| formula | symmetry | functional | result |
|---|---|---|---|
| Al2 C1 Fe2 La2 | No. 12 | r2SCAN | unit cell volume (14 atoms) 276.4 Å³ |
| O5 Sn1 W1 | No. 31 | PBE | unit cell volume 203.0 Å³; number of formula units Z 2; volume per atom 14.50 Å³ |
| C1 Si1 Ti1 W1 | No. 25 | PBEsol | cell volume V 52.00 Å³; number of atoms in the cell 4 |
| Ba1 O24 Sn3 Sr4 Ti8 | No. 47 | r2SCAN | cell volume V (40 atoms) 482.0 Å³; volume per atom 12.05 Å³ |
| Am1 Mn1 O3 | No. 62 | r2SCAN+U | cell volume 239.0 Å³; number of formula units Z 4; volume per atom 11.95 Å³ |
| CaInSeS | R3m | r2SCAN | unit-cell volume (hexagonal axes) 295.9 Å³; number of formula units Z 3; volume per atom 24.66 Å³ |
| orthorhombic SrFe2As2 | No. 69 | PBE | unit cell volume 379.0 Å³; number of atoms in the cell 20 |
| Ga2 Mg2 Y1 | No. 123 | r2SCAN | unit cell volume (5 atoms) 106.5 Å³ |
| Cd1 S1 Se5 Zn5 | No. 8 | PET-OMAD-S (machine-learned potential) | volume of the unit cell (Z = 2) 545.1 Å³ |
| Cd3ZnTe4 | R3m | HSE06 | unit cell volume (hexagonal axes) 810.8 Å³; number of atoms in the cell 24 |
| Bi1 S2 | No. 12 | PET-MAD-S 1.6 (machine-learned potential) | cell volume (Z = 8) 603.3 Å³; volume per atom 25.14 Å³ |
| LiPb5MnTa6S13 | R3m | r2SCAN | unit-cell volume (hexagonal axes, Z = 3) 1623 Å³; volume per atom 20.81 Å³ |
| Hg2 Mg1 Te6 Zn3 | No. 5 | PET-OMat-S (machine-learned potential) | unit cell volume 783.4 Å³; number of atoms in the cell 24; volume per atom 32.64 Å³ |
| C6H4FN3 | Fdd2 | HSE06+D3(BJ) | unit cell volume (224 atoms) 2433 Å³ |
| In1 Mg5 | No. 155 | PBEsol | unit cell volume (hexagonal axes, 18 atoms) 402.1 Å³; volume per atom 22.34 Å³ |
| Ba3As2O2Se6 | P-3m1 | PBEsol | volume of the conventional unit cell (13 atoms) 361.3 Å³ |